Simulation summary

compound; symmetry; system; method; result
CsNaSeF6; No. 149; -; PET-MAD-S 1.6+D3(BJ) (machine-learned potential); wavenumber of the lowest-lying optical phonon at the Brillouin zone centre (negative if imaginary) 28.90 cm-1
ZrCu2Cd; Fm-3m; -; r2SCAN; wavenumber of the lowest-lying optical phonon at the Brillouin zone centre (negative if imaginary) 131.2 cm-1
SnPtSSe3; No. 156; -; rVV10; wavenumber of the lowest-lying optical phonon at the Brillouin zone centre (negative if imaginary) 28.77 cm-1
TaVMoRu; P4mm; +1% biaxial strain in the (100) plane; r2SCAN; wavenumber of the lowest-lying optical phonon at the Brillouin zone centre (negative if imaginary) 122.6 cm-1
CaNiCuSi2; No. 119; -; r2SCAN; wavenumber of the lowest-lying optical phonon at the Brillouin zone centre (negative if imaginary) 119.7 cm-1
FrScS2; No. 194; on the lattice of FrScSe2; SG4; "wavenumber of the lowest-lying optical phonon at the Brillouin zone centre (negative if imaginary) 28.37 cm-1; orientationally averaged electronic relative permittivity ε_r,∞ 6.053; direction-averaged n(0) 2.460; refractive index difference n_e − n_o -0.171"
C4Cl3CoO4Pb; No. 146; -; PET-OMat-S+D3(BJ) (machine-learned potential); wavenumber of the lowest-lying optical phonon at the Brillouin zone centre (negative if imaginary) 45.41 cm-1
LaNbAl4; F-43m; -; MACE-MPA-0 (machine-learned potential); wavenumber of the lowest-lying optical phonon at the Brillouin zone centre (negative if imaginary) 99.27 cm-1
LiSc2NbO6; No. 146; +4.5% biaxial strain in the (0001) plane, other dimensions held; PBEsol; wavenumber of the lowest-lying optical phonon at the Brillouin zone centre (negative if imaginary) 125.8 cm-1
Ca2AgCuS2F2; No. 115; -; PET-MAD-S 1.6 (machine-learned potential); wavenumber of the lowest-lying optical phonon at the Brillouin zone centre (negative if imaginary) -50.19 cm-1
VNiSi; No. 74; -; HSE06; wavenumber of the lowest-lying optical phonon at the Brillouin zone centre (negative if imaginary) 123.6 cm-1
ZrTiNbN3; No. 107; -; PET-OMat-S (machine-learned potential); wavenumber of the lowest-lying optical phonon at the Brillouin zone centre (negative if imaginary) 131.3 cm-1